First-principles data

At the PET-OMAD-S (machine-learned potential) level, LuBSe3 in R-3c, #167 shows a GH of 21.77 GPa, a VRH Young's modulus of 57.92 GPa, an elastic modulus C11 of 100.1 GPa, an elastic modulus C12 of 50.51 GPa, an elastic modulus C13 of 42.56 GPa and an elastic modulus C33 of 61.25 GPa.
According to hybrid DFT (HSE06), Li2CdSe2 in R3m has a calculated VBM–CBM gap of 2.47 eV.
At the DFT (PBE) level, sodium vanadium fluoride (NaVF6) in Fm-3m, #225 shows a calculated density of 2.20 g/cm^3, an energy above the convex hull of competing phases of -108 meV/atom and an E_coh of 4.51 eV/atom.
According to DFT (PBEsol), Al3P2Sb in I-4m2 (+1.6% biaxial strain in the (001) plane, other dimensions held) has a calculated minimum vertical band gap of 1.087 eV.
At the DFT (PBEsol) level, TaVN in P3m1 shows a formation energy per atom of -0.96 eV/atom.
At the r2SCAN+rVV10 level, BaSrBiS4 in P-1 shows a formation energy per atom of -1.55 eV/atom.
At the MACE-MPA-0 (machine-learned potential) level, MgRu2 in Fd-3m shows a K0 of 166 GPa.
According to DFT (r2SCAN), sodium lithium tantalum sulfide (Na5Li4Ta3S12) in Pmn21, #31 has a static dielectric constant ε0 of 6.6.